DFT results

* Co<sub>2</sub>Y<sub>2</sub>Si (space group C2/c): r2SCAN with spin–orbit coupling orbital moment μ<sub>L</sub> of Co for b-axis magnetisation 0.048 μB
* Pt<sub>2</sub>CoTi<sub>3</sub> (space group P4/mmm): r2SCAN with spin–orbit coupling m<sub>orb</sub>(Co) for M ∥ c 0.042 μB, m<sub>orb</sub>(Pt) for M ∥ c 0.000 μB, m<sub>orb</sub>(Co) for M ∥ a 0.039 μB, m<sub>orb</sub>(Pt) for M ∥ a -0.008 μB